* TiGeSe6 [C2/m]: r²SCAN+rVV10 unit cell volume 751.7 Å³, number of formula units Z 4, volume per atom 23.49 Å³
* Ta3MoWC5 [Imm2]: DFT (PBE) unit cell volume 218.1 Å³, number of atoms in the cell 20, volume per atom 10.91 Å³
* NbIrSi [Imma]: DFT (PBEsol) unit cell volume 173.7 Å³, number of atoms in the cell 12
* V4N2AsSb [P-6m2]: LAK unit-cell volume (8 atoms) 102.6 Å³, volume per atom 12.82 Å³
* Ba4SrN2S2 [C2/m]: SevenNet-0+D3(BJ) (machine-learned potential) conventional cell volume (18 atoms) 528.9 Å³, volume per atom 29.38 Å³
* Pd4Cd3Al [I4/mmm]: N12 (remark: doubtful: it relaxed to a cell whose proportions differ from the given one's by over 8%) unit cell volume 261.3 Å³, number of formula units Z 2
* Na11O4N [I4/m]: r2SCAN meta-GGA unit cell volume 444.5 Å³, number of formula units Z 2
* Sn2C [Fm-3m]: PBEsol+SOC volume of the conventional unit cell (12 atoms) 244.8 Å³
* Ta3V2N5 [P-6m2]: DFT (PBEsol) volume of the unit cell (10 atoms) 97.97 Å³
* Li2CdSi [P-6m2]: r2SCAN meta-GGA cell volume (Z = 1) 72.82 Å³, volume per atom 18.21 Å³
* CaPt [Pm-3m]: DFT (PBE) unit cell volume 42.64 Å³, number of atoms in the cell 2
* Nb2Al3 [P4/m]: optB88-vdW volume of the conventional unit cell (Z = 2) 165.1 Å³, volume per atom 16.51 Å³
* RuPt4NiAl4 [Amm2]: BEEF-vdW unit cell volume (20 atoms) 303.0 Å³, volume per atom 15.15 Å³
* GaAl2As3 [Imm2]: r2SCAN meta-GGA cell volume 274.0 Å³, number of atoms in the cell 12
* FeCuN [P4/nmm]: BEEF-vdW unit cell volume (Z = 2) 61.78 Å³
* In4Al4SbAs7 [P2221]: r²SCAN+rVV10 volume of the conventional unit cell (32 atoms) 833.3 Å³, volume per atom 26.04 Å³